Crystal & Space group & Theory & Remark & Result \\
\hline
orthorhombic Ca3SbAs & Pmmn & HSE06+SOC & - & thermoelectric power of the undoped crystal at 600 K with density-of-states scattering -174 μV K⁻¹; thermoelectric power of the undoped crystal at 900 K with density-of-states scattering -68 μV K⁻¹ \\
triclinic BaAg2SiTe3Se & P1 & r²SCAN+SOC & The undoped crystal's own electrons and holes change the coefficient by 10 μV/K or more up to 10¹⁹ per cm³ at 600 K and up to 10¹⁹ at 900 K, and the second set's often at heavier doping and lower temperature too. Those values hang on the gap, and on giving electrons and holes the same relaxation time. r2SCAN usually makes a gap too narrow. HSE06 gives these bands a gap of 0.55 eV & thermoelectric power of the undoped crystal at 300 K with density-of-states scattering 127 μV K⁻¹; thermoelectric power of the undoped crystal at 600 K with density-of-states scattering 75 μV K⁻¹; thermoelectric power of the undoped crystal at 900 K with density-of-states scattering 61 μV K⁻¹ \\